DFT results

* CsNiPaSe₃ (P2₁/m): r2SCAN+rVV10 net magnetization 0.003 T, spin polarization at EF 65 %
* La₈Rh₂C (C2/m): DFT (r2SCAN) net magnetization 0.020 T, spin polarization at EF 32 %
* NaPuO₂ (C2/c): DFT (r2SCAN) net magnetization 0.98 T
* CuPdF₄ (P2₁/c): r2SCAN+rVV10 net magnetization 0.15 T